First-principles data

ordered Na0.5Li0.5N [Pnma, #62] by HSE06 → bulk modulus in HSE06 50 GPa, shear modulus in HSE06 30 GPa, Young's modulus in HSE06 75 GPa
RbMnUSe3 [Cmcm, #63] by r²SCAN+rVV10 → states at the Fermi level 0.20 per eV per atom
Sc3Ru2PdIn3 [P-62m, #189] by PBEsol → elastic constant C33 121.6 GPa, elastic constant C44 50.41 GPa, Poisson's ratio (Hill average) 0.395, longitudinal speed of sound in a polycrystal 4.421 km/s, transverse speed of sound in a polycrystal 1.844 km/s, elastic Debye temperature 235.0 K
Ba4ZnIr2O10 [Cmc21, #36] by r²SCAN → energy above hull 20 meV/atom, cohesive energy 5.11 eV/atom, density 7.47 g/cm³, formation energy with spin-orbit coupling -2.051 eV/atom